Within r²SCAN, the (010) surface of Na3H2I (space group Immm) (9.4 Å film) is found to have a surface electron affinity (EA) of 0.83 eV. The (001) face of CdAs2 (space group P41212) (20.6 Å film) was studied in r²SCAN, where its surface electron affinity (EA) equals 3.45 eV. The (110) face of GaInCu2Te2Se2 (space group C2) (terminated by Te over In, from the bulk band edges) was studied in r²SCAN+rVV10, where its surface electron affinity (EA) equals 4.45 eV. The (010) face of Zr2La2O7 (space group Cmc21) (terminated by LaO over O, from the bulk band edges) was studied in HSE06, where its surface electron affinity (EA) equals 1.90 eV. Within r²SCAN, the (001) surface of Cu4In3AlSe8 (space group P1) (ending in Se over In and Se, from the bulk band edges) is found to have a surface electron affinity (EA) of 4.79 eV. Within mBEEF, the (11-20) face of ordered Mg0.5Cd0.5Te (space group R3m) (6.9 Å film) is found to have a surface electron affinity (EA) of 3.50 eV. Within r²SCAN, the (011) surface of Y2Si2O7 (space group P21/m) (ending in O over O, from the bulk band edges) is found to have a surface electron affinity (EA) of 2.10 eV. Within r²SCAN+rVV10, the (10-12) surface of BaPdTe (space group P63/mmc) (ending in PdTe over 2 Ba, from the bulk band edges) is found to have a surface electron affinity (EA) of 2.66 eV. Within r²SCAN, the (011) face of BeB2C2 (space group Pmmn) (terminated by 2 C over Be, from the bulk band edges) is found to have a surface electron affinity (EA) of 4.84 eV. Within r²SCAN, the (100) face of Ga2In3As2Sb3 (space group I-4m2) (4.4 Å film) is found to have a surface electron affinity (EA) of 4.16 eV. Within HSE06, the (11-1) face of Mo6ZrRb8O24 (space group C2/m) (terminated by half a layer of O over O, from the bulk band edges) is found to have a surface electron affinity (EA) of 1.46 eV. Within HSE06, the (001) face of PtY2BaO5 (space group P4/mbm) (terminated by half a layer of O over BaPt, from the bulk band edges) is found to have a surface electron affinity (EA) of 1.23 eV.